m-ZrO2, native Zr interstitial; r2SCAN with HSE06 band edges (remark: further charges may be stable); (1+/0) charge transition level below the CBM 0.89 eV
IrV3O9 (C2/c, no. 15), Co-on-Ir substitution; r2SCAN with HSE06 band edges; (0/1−) charge transition level below the CBM 1.20 eV
Rb2Li14Pb3O14 (Immm, no. 71), Rb-on-Li antisite, Wyck. 16o, x/a = 0.23, y/b = 0.34, z/c = 0.13; r2SCAN with HSE06 band edges; (2+/1+) charge transition level below the CBM 2.47 eV; (1+/0) charge transition level above the VBM 1.08 eV; (1+/0) charge transition level below the CBM 2.34 eV
zinc-blende InP (F-43m, no. 216), Zr-on-In substitution; HSE06 (remark: further charges may be stable); (1+/0) charge transition level below the CBM 0.00 eV
Sr2BN2F (Pnma, no. 62), N-on-F antisite; r2SCAN with HSE06 band edges (remark: further charges may be stable); (3+/1+) charge transition level below the CBM 3.69 eV; (1+/0) charge transition level above the VBM 1.29 eV; (1+/0) charge transition level below the CBM 2.45 eV; (1−/2−) charge transition level above the VBM 2.56 eV; (1−/2−) charge transition level below the CBM 1.18 eV
Mg2AsN3 (Cmc2_1, no. 36), native N interstitial; r2SCAN with HSE06 band edges (remark: further charges may be stable); (3+/2+) charge transition level below the CBM 3.83 eV; (2+/1+) charge transition level above the VBM 0.38 eV; (2+/1+) charge transition level below the CBM 3.72 eV; (0/1−) charge transition level above the VBM 2.32 eV; (0/1−) charge transition level below the CBM 1.78 eV
rutile SnO2 (P4_2/mnm, no. 136), Nb-on-Sn substitution; HSE06 (remark: further charges may be stable); (1+/0) charge transition level below the CBM 0.03 eV
CdPtGeO5 (C2/c, no. 15), native O interstitial; r2SCAN with HSE06 band edges (remark: further charges may be stable); (0/2−) charge transition level below the CBM 2.01 eV